Calculated properties

Calculations on C2 Mo1 Si1 (space group P6_3mc) with PET-OMat-S (machine-learned potential) yield a unit-cell volume (8 atoms) of 92.92 Å³.
Calculations on Co1 Ni3 (space group I4/mmm) with AM05 yield a unit-cell volume of 82.58 Å³ and a number of atoms in the cell of 8.